DFT results

Within r2SCAN+SOC, K2Cu(CO3)2 (Fdd2) is found to have a net spin magnetization of 0.08 T.

Within r2SCAN+SOC, Ti2V2O7 (P1) is found to have a net spin magnetization of 0.35 T.

ZrTiCo11 (Imm2) was studied in r2SCAN+SOC, where its net spin magnetization equals 1.31 T.

Within r2SCAN+SOC, Fe3Ni12Pd (P4/mmm) is found to have a net spin magnetization of 1.19 T.

Within r2SCAN+SOC, MnRh2Ir8 (C2/m) is found to have a net spin magnetization of 0.16 T.

Within r2SCAN+SOC, Pd9PtAg2 (P4/mmm) is found to have a net spin magnetization of 0.19 T.

MnFe5 (Cm) was studied in r2SCAN+SOC, where its net spin magnetization equals 2.72 T.

Within r2SCAN+SOC, Ni15PdAl4 (P4/mmm) is found to have a net spin magnetization of 0.32 T.